DFT results

RbIn2BiI6 (R3) was studied in PET-MAD-S 1.6 (machine-learned potential), where its unit-cell volume (hexagonal axes) equals 1442 Å³, its number of atoms in the cell equals 30 and its volume per atom equals 48.05 Å³.

Within MACE-MPA-0 (machine-learned potential), BaCu2O2 (barium copper oxide) (No. 141) is found to have a unit-cell volume (Z = 4) of 337.6 Å³.

Within DFT-LDA, InGa2P2Sb (No. 156) is found to have a unit-cell volume (Z = 1) of 145.0 Å³ and a volume per atom of 24.17 Å³.

Within EAM (force field), TaAgPt3 intermetallic (No. 8) is found to have a unit-cell volume of 158.9 Å³, a number of atoms in the cell of 10 and a volume per atom of 15.89 Å³.

Ta4Mo3 intermetallic (No. 160) was studied in SevenNet-0 (machine-learned potential), where its unit-cell volume (hexagonal axes, 21 atoms) equals 359.8 Å³.

Ge4SSe3 (Pm) was studied in DFT-LDA, where its unit-cell volume equals 168.3 Å³, its number of formula units Z equals 1 and its volume per atom equals 21.04 Å³.

Sn7Ge2Si7 (No. 156) was studied in DFT (PBEsol), where its unit-cell volume (16 atoms) equals 419.1 Å³.

LaIn2 intermetallic (No. 194) was studied in DFT (PBEsol), where its unit-cell volume (Z = 2) equals 162.4 Å³.

Within DFT (PBE), TaNbSe8 (tantalum niobium selenide) (No. 89) is found to have a unit-cell volume (10 atoms) of 232.0 Å³.

Within DFT (PBE), Cu2SiSe3 (No. 9) is found to have a unit-cell volume of 511.9 Å³ and a number of formula units Z of 4.

Within r2SCAN+rVV10, Mo2VTe4Se2 (No. 156) is found to have a unit-cell volume (Z = 1) of 222.1 Å³.

Ga2SrSb2O7 (No. 155) was studied in r2SCAN meta-GGA, where its unit-cell volume (hexagonal axes) equals 608.8 Å³ and its number of formula units Z equals 3.

Within DFT (PBEsol), ZrTiW12 intermetallic (No. 65) is found to have a unit-cell volume (28 atoms) of 448.2 Å³.

Within r2SCAN meta-GGA, Ni4CuZnSi7 (nickel copper zinc silicide) (No. 74) is found to have a unit-cell volume of 660.4 Å³ and a number of atoms in the cell of 52.

FeBa2O2F2 (No. 139) was studied in PET-OMat-S (machine-learned potential), where its unit-cell volume equals 252.4 Å³, its number of formula units Z equals 2 and its volume per atom equals 18.03 Å³.

Ta2CSeTe (No. 8) was studied in r2SCAN+rVV10, where its unit-cell volume equals 184.0 Å³ and its number of formula units Z equals 2.